Crystal, Functional, Remark, Result, lab value
BaSnO3/Ba0.5Pb0.5SnO3 on BaSnO3(001), a dielectric-dependent hybrid + SOC, -, hole barrier from the first layer into the second -0.355 eV; computed first layer's gap 3.03 eV; computed second layer's gap 2.96 eV, -
Si₁₋ₓGeₓ (x = 0.25)/Si₁₋ₓGeₓ (x = 0.46875) grown on Si₀.₇₅Ge₀.₂₅(001), HSE06 + SOC, -, hole barrier from the first layer into the second -0.221 eV; computed first layer's gap 1.020 eV; computed second layer's gap 0.920 eV, -
LaScO3/BaTi0.25Ge0.75O3 on BaTi0.25Ge0.75O3(001), a dielectric-dependent hybrid + SOC, -, hole barrier from the first layer into the second 0.180 eV; computed first layer's gap 6.212 eV; computed second layer's gap 3.231 eV, -
SrTiO₃/BaTiO₃ grown on BaTiO₃(001), a dielectric-dependent hybrid + SOC, -, hole barrier from the first layer into the second -0.016 eV; computed first layer's gap 3.366 eV; computed second layer's gap 3.187 eV, the interface of SrTiO3 with BaTiO3: valence band offset = 0 eV (in size)
GaN/InₓAl₁₋ₓN (x = 0.125) grown on In₀.₁₂₅Ga₀.₈₇₅N(0001), HSE06 + SOC, this method failed a lab check: barrier for holes, hole barrier from the first layer into the second 0.426 eV, -
SrZr0.25Ti0.75O3/AgNb0.5Sb0.5O3 on AgNb0.5Sb0.5O3(001), a dielectric-dependent hybrid + SOC, -, hole barrier from the first layer into the second -0.479 eV; computed first layer's gap 3.718 eV; computed second layer's gap 3.405 eV, -
β-AlGaO3/β-Al0.75Ga1.25O3 on β-Al0.75Ga1.25O3(010), a dielectric-dependent hybrid + SOC, this method failed a lab check: barrier for holes, hole barrier from the first layer into the second -0.029 eV, -
β-Al₁.₂₅In₀.₅Ga₀.₂₅O₃/β-Al₁.₅In₀.₂₅Ga₀.₂₅O₃ grown on β-Al₁.₅In₀.₂₅Ga₀.₂₅O₃(010), a dielectric-dependent hybrid + SOC, this method failed a lab check: barrier for holes, hole barrier from the first layer into the second 0.012 eV, -
Zn0.625Mg0.375S0.9375Te0.0625/Al0.1875Ga0.8125As on GaAs(110), HSE06 + SOC, -, hole barrier from the first layer into the second -1.37 eV; computed first layer's gap 2.84 eV; computed second layer's gap 1.53 eV, -
PbZr0.25Hf0.75O3/PbHf0.75Sn0.25O3 on BiScO3(001), a dielectric-dependent hybrid + SOC, -, hole barrier from the first layer into the second 0.087 eV; computed first layer's gap 2.939 eV; computed second layer's gap 3.091 eV, -
β-AlGaO3/β-Al0.5Ga1.5O3 on β-AlGaO3(001), a dielectric-dependent hybrid + SOC, this method failed a lab check: barrier for holes, hole barrier from the first layer into the second -0.157 eV, -
SrHfₓTi₁₋ₓO₃ (x = 0.75)/CaZrO₃ grown on KTaO₃(001), a dielectric-dependent hybrid + SOC, -, hole barrier from the first layer into the second 0.154 eV; computed first layer's gap 4.924 eV; computed second layer's gap 6.178 eV, -
In₀.₀₆₂₅Al₀.₅Ga₀.₄₃₇₅Sb/Hg₀.₃₁₂₅Cd₀.₆₈₇₅S₀.₃₁₂₅Se₀.₆₈₇₅ grown on InAs(110), HSE06 + SOC, -, hole barrier from the first layer into the second 1.128 eV; computed first layer's gap 1.061 eV; computed second layer's gap 0.950 eV, -
β-Ga2O3/β-AlIn0.5Ga0.5O3 on β-In0.25Ga1.75O3(010), a dielectric-dependent hybrid + SOC, this method failed a lab check: barrier for holes, hole barrier from the first layer into the second 0.071 eV, -
InₓGa₁₋ₓN (x = 0.0625)/AlₓGa₁₋ₓN (x = 0.75) grown on GaN(0001), HSE06 + SOC, this method failed a lab check: barrier for holes, hole barrier from the first layer into the second 0.504 eV, -
LaGaₓSc₁₋ₓO₃ (x = 0.75)/AgNbO₃ grown on K₀.₅Ag₀.₅TaO₃(001), a dielectric-dependent hybrid + SOC, -, hole barrier from the first layer into the second -0.906 eV; computed first layer's gap 6.40 eV; computed second layer's gap 2.27 eV, -
Ba₀.₅Pb₀.₅Sn₀.₅Ti₀.₅O₃/KNbO₃ grown on Ba₀.₅Pb₀.₅Sn₀.₅Ti₀.₅O₃(001), a dielectric-dependent hybrid + SOC, -, hole barrier from the first layer into the second 0.151 eV; computed first layer's gap 4.089 eV; computed second layer's gap 2.825 eV, -
MgS/In₀.₃₇₅Ga₀.₆₂₅As₀.₂₅P₀.₇₅ grown on GaAs(110), HSE06 + SOC, -, hole barrier from the first layer into the second -2.307 eV; computed first layer's gap 4.532 eV; computed second layer's gap 1.703 eV, -
Ba0.5Pb0.5TiO3/PbSnO3 on PbSnO3(001), a dielectric-dependent hybrid + SOC, -, hole barrier from the first layer into the second 0.041 eV; computed first layer's gap 2.653 eV; computed second layer's gap 3.003 eV, -
Al0.4375Ga0.5625N/Al0.75Ga0.25N on GaN(0001), HSE06 + SOC, this method failed a lab check: barrier for holes, hole barrier from the first layer into the second 0.141 eV, -
Si₁₋ₓGeₓ (x = 0.90625)/Al₀.₆₈₇₅Ga₀.₃₁₂₅As₀.₉₃₇₅Sb₀.₀₆₂₅ grown on Ge(110), HSE06 + SOC, -, hole barrier from the first layer into the second 0.848 eV; computed first layer's gap 0.749 eV; computed second layer's gap 1.757 eV, -
AlAs/ZnₓMg₁₋ₓS (x = 0.25) grown on GaAs(110), HSE06 + SOC, -, hole barrier from the first layer into the second 1.990 eV; computed first layer's gap 1.969 eV; computed second layer's gap 3.978 eV, -
Cd₀.₅Mg₀.₅S₀.₆₂₅Se₀.₃₇₅/InP grown on InP(110), HSE06 + SOC, -, hole barrier from the first layer into the second -1.128 eV; computed first layer's gap 2.697 eV; computed second layer's gap 1.384 eV, -
SrSnO3/Ba0.5Ca0.5Sn0.25Ti0.75O3 on KTaO3(001), a dielectric-dependent hybrid + SOC, -, hole barrier from the first layer into the second -0.574 eV; computed first layer's gap 4.530 eV; computed second layer's gap 3.659 eV, -